Simulation summary

[r2SCANh] Li4Sr4Sb3As [#6]: cell volume V = 317.0 Å³, number of atoms in the cell = 12
[MACE-MPA-0 (machine-learned potential)] HfZrTi2O8 [#6]: cell volume V (12 atoms) = 141.9 Å³
[r2SCAN+rVV10] BeAl2SiN4 [#121]: cell volume V (16 atoms) = 149.9 Å³
[SevenNet-l3i5 (machine-learned potential)] YLuO3 [#167]: cell volume V (hexagonal axes, Z = 6) = 423.1 Å³
[r2SCAN+rVV10] K8TiAs4 [#227]: cell volume V = 3513 Å³, number of atoms in the cell = 104
[PBE] TaVSe5 [I4mm] (remark: doubtful): cell volume V (14 atoms) = 536.8 Å³
[LDA] MoNb [#227]: cell volume V (16 atoms) = 255.4 Å³
[r2SCAN] tarbuttite (zinc hydroxyphosphate): cell volume V (18 atoms) = 194.4 Å³, volume per atom = 10.80 Å³
[r2SCAN+D3(BJ)] In2TeS4 [#12]: cell volume V = 362.9 Å³, number of formula units Z = 2
[r2SCAN] La3Sn [#221]: cell volume V = 128.6 Å³, number of formula units Z = 1
[r2SCAN] NiPd5GeSi2 [Amm2]: cell volume V (Z = 2) = 251.4 Å³
[r2SCAN] BaSr4Ca [#123]: cell volume V (6 atoms) = 330.7 Å³
[PET-OMat-S (machine-learned potential)] In3SbSeTe5 [Cm]: cell volume V (Z = 2) = 665.1 Å³
[r2SCAN] Mg4Te3Se [Pm-3m]: cell volume V = 199.1 Å³, number of atoms in the cell = 8, volume per atom = 24.89 Å³
[HSE06+D3] TlBi4In7S18 [#6]: cell volume V = 676.8 Å³, number of atoms in the cell = 30, volume per atom = 22.56 Å³
[r2SCAN] Rb2NiP2 [#51]: cell volume V (10 atoms) = 296.2 Å³
[PBE] Al3As2Sb [#20]: cell volume V (Z = 4) = 614.9 Å³
[r2SCAN] silicon carbide [#166]: cell volume V (hexagonal axes, Z = 6) = 131.2 Å³, volume per atom = 10.93 Å³
[AM05] Cs2Rb2NaAg3S4 [#42]: cell volume V (48 atoms) = 1301 Å³
[MACE-MPA-0 (machine-learned potential)] cubic Laves phase ThIr2: cell volume V (24 atoms) = 458.2 Å³, volume per atom = 19.09 Å³
[r2SCAN] MnCo2Ir [#47]: cell volume V (12 atoms) = 148.3 Å³, volume per atom = 12.36 Å³
[r2SCAN+rVV10] WOCl4 [I4]: cell volume V = 277.2 Å³, number of formula units Z = 2
[r2SCAN] RuRh [#123]: cell volume V = 27.20 Å³, number of atoms in the cell = 2, volume per atom = 13.60 Å³
[PBEsol] tantalum [#229]: cell volume V (2 atoms) = 35.47 Å³, volume per atom = 17.74 Å³